Calculated properties

We ran DFT (r2SCAN) on Ca3SeS2 (Immm) and found that its energy above the ground-state hull is 9 meV atom⁻¹, its cohesive energy is 4.85 eV atom⁻¹ and its mass density is 3.02 g cm⁻³.